Computed values

We ran HSE06+SOC on orthorhombic GeSe2Sr (space group Pmc2_1) and found that its intrinsic Seebeck coefficient at 600 K with DOS scattering is -743 μV/K and its intrinsic Seebeck coefficient at 900 K with DOS scattering is -567 μV/K. When monoclinic HfPd4Zr3 (space group Pm) is calculated with DFT-r2SCAN, the Hf-site Vzz is 13.2 ×10²¹ V/m², the Hf-site field-gradient asymmetry parameter is 0.84, the modulus of the hafnium nuclear quadrupole coupling e²Qq/h is 1072 MHz and the highest Hf NQR frequency is 212 MHz. When tetragonal LaOSc2Zr (space group P4/mmm) is calculated with DFT-r2SCAN, the worst-axis resistivity scaling figure of merit ρ0 × λ is 15.0 ×10⁻¹⁶ Ω m² and the spin polarisation of the current is -5 %. When AuTe2I (space group Pmma) is calculated with r2SCAN+rVV10, the number of electrons in occupied 5d states per Au atom is 9.5, the EF-referenced center of mass of the occupied Au 5d partial DOS is -5.02 eV, the number of electrons in occupied 5s states per Te atom is 1.9, the EF-referenced center of mass of the occupied Te 5s partial DOS is -12.06 eV, the number of electrons in occupied 5p states per Te atom is 3.9 and the EF-referenced center of mass of the occupied Te 5p partial DOS is -3.91 eV. We ran DFT-r2SCAN on tetragonal CoRhV2 (space group P4/mmm) and found that its D(EF) is 1.02 per eV per atom. We ran DFT-r2SCAN on cubic CuPd2Zn (space group Fm-3m) and found that its average Pd Bader charge is -0.36 e, its average Cu Bader charge is 0.21 e and its average Zn Bader charge is 0.51 e. We ran DFT-r2SCAN on tetragonal FePd3Sc4 (space group P4/mmm) and found that its average Sc Bader charge is 1.52 e, its average Fe Bader charge is -1.40 e and its average Pd Bader charge is -1.56 e. When conduction-band electrons in rhombohedral B3Be3F4NaO9Sr3 (space group R3m) is calculated with r2SCAN+SOC, the max. power factor/τ (T = 300 K) is 3.0 ×10¹⁰ W/(m K² s), the max. power factor/τ (T = 600 K) is 8.5 ×10¹⁰ W/(m K² s) and the max. power factor/τ (T = 900 K) is 15 ×10¹⁰ W/(m K² s). When tetragonal Cl5Cs2ISi (space group I4mm) is calculated with DFT-HSE06, the computed lowest direct bandgap is 3.420 eV, the hole effective mass mh* harmonically averaged over directions is 1.256 mₑ, the shear modulus (VRH average) is 4.82 GPa, the VRH Young's modulus is 12.18 GPa, the elastic stiffness c11 is 18.11 GPa and the elastic stiffness c12 is 4.93 GPa. When H_{i} in orthorhombic Hg3Rb2S4 (space group Ibam) is calculated with DD-RSH-CAM, the (+/−) level relative to the valence band maximum is 2.81 eV and the (+/−) level's depth below the conduction band minimum is 0.58 eV. We ran r2SCAN+rVV10 with HSE06 band edges on an AlB2-type YSi2(10-10)/cubic RuSi(110) Schottky contact (remark: this method failed a lab check: a barrier's change between two metals on one substrate) and found that its n-type SBH is 0.41 eV and its p-type SBH is 0.29 eV. When Mn3ZnC (space group Pm-3m) is calculated with DFT-r2SCAN, the second-order elastic constant C11 is 266 GPa, the second-order elastic constant C12 is 47.1 GPa and the second-order elastic constant C44 is 82.6 GPa.